formula  symmetry  case  theory  remark  result
AgCu  No. 187  -  TPSS  -  energy of formation 0.14 eV per atom
AlNa3H6(001) surface  No. 14  terminated by H over 2 Na, from the bulk band edges  r²SCAN  -  surface ionization energy 4.67 eV
Mg3Al2Si3O12  Ia-3d  Si on Al's site, in the growth that favours it most  r2SCAN with HSE06 band edges  further charges may be stable  formation energy with Fermi level at valence band top (charge +1) -3.48 eV
Ga3Co2La  No. 63  -  r²SCAN  -  net moment 0.00 μB per atom